BiZnF₅ [#15]
functional: r2SCAN meta-GGA
calculated band gap: 4.47 eV

CuInAl₃GaS₈ [#160]
functional: DFT (PBEsol)
CBM effective mass: 0.17 mₑ

CrO₃ (chromium trioxide) [#14]
functional: r2SCAN+rVV10
effective electron mass in the b direction: 0.89 mₑ
effective electron mass at 13° to the a direction: 6.2 mₑ
effective electron mass at 13° to the ab-plane normal: 15 mₑ

Sc₈N₅ [#166]
functional: r2SCAN meta-GGA
total e–ph coupling constant: 0.32
proportion of the total e-ph coupling strength λ carried by the three lowest-lying branches: 14 %
critical temperature for superconductivity: 0.00 K
T_c^aniso: 0.15 K
phonon-enhanced Sommerfeld coefficient: 20 mJ/(K² mol of formula units)
electronic density of states N(E_F) for both spin directions: 0.49 per eV per atom